Calculated properties

Within HSE06, NaBi4Mg2O4F9 in C2/c is found to have a cell volume V of 1086 Å³, a number of atoms in the cell of 80 and a volume per atom of 13.58 Å³.
Within LAK, GeSi2C2Sn in Imm2 is found to have a cell volume V of 186.0 Å³ and a number of atoms in the cell of 12.
Within r2SCAN, CeMgPN in R-3m is found to have a cell volume V (hexagonal axes) of 443.5 Å³ and a number of formula units Z of 6.
Co2PtFe4 in I4mm was studied in EAM (force field) (remark: doubtful: it relaxed to a cell whose proportions differ from the given one's by over 8%), where its cell volume V (Z = 2) equals 162.3 Å³.
KTlSrCl6 in P-31c was studied in r2SCAN+rVV10, where its cell volume V (18 atoms) equals 564.8 Å³.
Y8TiB12CO2 in P-3m1 was studied in r2SCAN, where its cell volume V (Z = 1) equals 295.0 Å³ and its volume per atom equals 12.29 Å³.
Within PET-OMat-S (machine-learned potential), LaNiAl3 in I4mm is found to have a cell volume V (10 atoms) of 193.3 Å³.
Within r2SCAN+rVV10, CdGa2O2 in P2_1/c is found to have a cell volume V of 1256 Å³, a number of atoms in the cell of 80 and a volume per atom of 15.70 Å³.
Within PET-OMAD-S (machine-learned potential), Zr3TiO8 in I-42m is found to have a cell volume V of 261.3 Å³, a number of atoms in the cell of 24 and a volume per atom of 10.89 Å³.
Within PBEsol, TiPdSi2 in P2_1/m is found to have a cell volume V of 117.4 Å³ and a number of atoms in the cell of 8.
Within SevenNet-l3i5 (machine-learned potential), Sr2HfRuO6 in P4/mmm is found to have a cell volume V (10 atoms) of 133.9 Å³.
Within PBE+D3(BJ), Zn2PI in P3m1 is found to have a cell volume V of 101.1 Å³ and a number of atoms in the cell of 4.